According to r²SCAN, TaAl (Cmmm) has an optical dielectric constant (real part, 633 nm) of -7.9 and an imaginary part of the dielectric function at 633 nm of 20. At the r²SCAN level, RuRh6Pd (P4/mmm) shows an optical dielectric constant (real part, 633 nm) of -37 and an imaginary part of the dielectric function at 633 nm of 33. At the r²SCAN level, LaCu2Ag (R-3m) shows an optical dielectric constant (real part, 633 nm) of -4.9 and an imaginary part of the dielectric function at 633 nm of 11. At the r²SCAN level, YTiPd6 (P4/mmm) shows an optical dielectric constant (real part, 633 nm) of 1.5 and an imaginary part of the dielectric function at 633 nm of 43. According to r²SCAN, PtZnIn$_{4}$ (P4/mmm) has an optical dielectric constant (real part, 633 nm) of -13 and an imaginary part of the dielectric function at 633 nm of 25. According to r²SCAN, Sr$_{3}$ScIn$_{4}$ (P4/mmm) has an optical dielectric constant (real part, 633 nm) of -6.1 and an imaginary part of the dielectric function at 633 nm of 15. At the r²SCAN level, MgPt$_{5}$Sb (P4/mmm) shows an optical dielectric constant (real part, 633 nm) of -6.5 and an imaginary part of the dielectric function at 633 nm of 35. According to r²SCAN, V$_{4}$WCr$_{3}$ (Pmmm) has an optical dielectric constant (real part, 633 nm) of 10 and an imaginary part of the dielectric function at 633 nm of 26. At the r²SCAN level, Y4Ni2Zn3 (P2/m) shows an optical dielectric constant (real part, 633 nm) of -3.2 and an imaginary part of the dielectric function at 633 nm of 16. According to r²SCAN, SrPdGaSn (R3m) has an optical dielectric constant (real part, 633 nm) of -5.4 and an imaginary part of the dielectric function at 633 nm of 11. According to r²SCAN, LaPtAlGe$_{2}$ (I4mm) has an optical dielectric constant (real part, 633 nm) of -3.0 and an imaginary part of the dielectric function at 633 nm of 23. According to r²SCAN, Ca$_{3}$Pt (Pnma) has an optical dielectric constant (real part, 633 nm) of -7.7 and an imaginary part of the dielectric function at 633 nm of 9.8.